Calculated properties

Calculations on Cu2MgGeSe4 (I-4) with DFT-r2SCAN yield a calculated smallest direct band-gap energy E_g,dir of 0.52 eV. With DFT-HSE06, we obtain for C5N4 (No. 82) a calculated smallest direct band-gap energy E_g,dir of 6.29 eV. With DFT-r2SCAN, we obtain for K7SrLu2B15O30 (No. 155) a calculated smallest direct band-gap energy E_g,dir of 4.93 eV. Calculations on BaGeV2O8 (No. 147) with DFT-r2SCAN yield a calculated smallest direct band-gap energy E_g,dir of 3.75 eV. With DFT-HSE06, we obtain for Li2AgLaCl6 (No. 146) a calculated smallest direct band-gap energy E_g,dir of 5.51 eV, a calculated SOC-corrected band gap of 5.32 eV and a calculated lowest direct energy gap with spin–orbit effects of 5.48 eV. With GW (G0W0@r2SCAN), we obtain for iodosyl sulfate (No. 15) a calculated smallest direct band-gap energy E_g,dir of 3.92 eV, a renormalisation factor Z at the valence-band maximum of 0.76, a quasiparticle weight at the conduction band minimum of 0.78, a calculated SOC-corrected band gap of 3.68 eV and a calculated lowest direct energy gap with spin–orbit effects of 3.82 eV. With DFT-HSE06, we obtain for MgBe2As2 (No. 164) a calculated smallest direct band-gap energy E_g,dir of 3.16 eV. Calculations on rubidium orthosilicate (No. 82) with DFT-r2SCAN yield a calculated smallest direct band-gap energy E_g,dir of 2.95 eV. Calculations on C4H7N3O (No. 14) with DFT-HSE06 yield a calculated smallest direct band-gap energy E_g,dir of 6.37 eV and a calculated SOC-corrected band gap of 6.37 eV. With DFT-HSE06, we obtain for Mg2NbN3 (C2/m) a calculated smallest direct band-gap energy E_g,dir of 2.17 eV. With DFT-HSE06, we obtain for Na3Pu3TeS8 (No. 166) a calculated smallest direct band-gap energy E_g,dir of 2.23 eV. With DFT-HSE06, we obtain for C6H11O5N (No. 1) a calculated smallest direct band-gap energy E_g,dir of 6.74 eV and a calculated SOC-corrected band gap of 6.61 eV.